Computed values

hybrid DFT (HSE06) predicts that Cu₃O₂Rb [P3̄m1, No. 164] has a unit-cell volume of 127.1 Å³, a number of atoms in the cell of 6 and a volume per atom of 21.19 Å³. Stillinger-Weber (force field) gives ordered ZnS₀.₆Se₀.₄ [Cm, No. 8] a unit-cell volume of 423.8 Å³ and a number of atoms in the cell of 20. MACE-MPA-0 (machine-learned potential) gives Hf₅Ru₃ [P4/mmm, No. 123] a unit-cell volume (8 atoms) of 145.5 Å³. PET-OMAD-S+D3(BJ) (machine-learned potential) predicts that W3MoS8 [P-6m2] has a unit-cell volume (12 atoms) of 197.6 Å³ and a volume per atom of 16.46 Å³.